{"compound": "Ca2YPaO6", "space_group": "R3", "method": "r2SCAN meta-GGA", "energy spacing of the two uppermost valence bands [eV]": 0.03}
{"compound": "HfSnO4", "space_group": "P2/c", "system": "(11-1) slab", "method": "r2SCAN meta-GGA", "surface energy [J m-2]": 1.39}
{"compound": "C10H14N2O4S", "space_group": "P-1", "method": "r²SCAN+rVV10", "elastic constant C11 [GPa]": 12.4, "elastic constant C12 [GPa]": 10.7, "elastic constant C13 [GPa]": 7.8, "elastic constant C22 [GPa]": 22.1, "elastic constant C23 [GPa]": 8.5, "elastic constant C33 [GPa]": 19.3}
{"compound": "NaLiZnSe2", "space_group": "C2/m", "system": "(110) slab, 3.8 Å film", "method": "DFT (PBEsol)", "surface electron affinity χ [eV]": 2.57}
{"compound": "Ba2V3O9", "space_group": "P21", "method": "r²SCAN+U, with HSE06's ε∞", "maximum zone-center phonon frequency with LO-TO splitting [cm-1]": 973, "zero-frequency birefringence": 1.17}
{"compound": "hafnium germanate", "space_group": "I41/a", "system": "hydrogen interstitial", "method": "DD-RSH-CAM", "trap level Et − Ev (+1/-1) [eV]": 5.33, "trap depth Ec − Et (+1/-1) [eV]": 2.30}
{"compound": "α-Ti2Be17", "method": "r2SCAN meta-GGA", "partial DOS of Ti 3d states at EF per eV and Ti atom": 0.76}
{"compound": "CuCoP2O7", "space_group": "P1", "method": "r²SCAN+U", "elastic constant C45 [GPa]": 0.9, "elastic constant C46 [GPa]": -0.9, "elastic constant C56 [GPa]": 2.7}
{"compound": "C6H8CoO4", "space_group": "C2/c", "method": "r²SCAN+rVV10", "B/G": 2.25, "speed of sound (longitudinal) [km/s]": 5.35, "transverse elastic wave velocity vt [km/s]": 2.83, "Debye sound velocity vD [km/s]": 3.16, "Debye temperature θD [K]": 454, "glass limit of κ_lat [W/(m·K)]": 1.4}
{"compound": "GaAl4As5", "space_group": "Imm2", "method": "PET-MAD-S 1.6 (machine-learned potential)", "volume [Å^3/atom]": 22.9}
{"compound": "Y4GaCSb", "space_group": "Cmcm", "method": "r2SCAN meta-GGA", "Re(ε) at 633 nm": 3.4, "imaginary part of the dielectric constant at a wavelength of 633 nm": 14}
{"compound": "amorphous silicon-tellurium-selenium (12 at.% Si, 82 at.% Te and 6 at.% Se)", "method": "r²SCAN+rVV10", "remark": "a learned potential made the glass", "ρ [g cm⁻³]": 5.20}